crystal  space group  theory  conventional cell volume [Å³]  number of atoms in the cell  volume per atom [Å³]
Al4LaNaSi4  P4/mmm  DFT-r2SCAN  192.2  10  19.22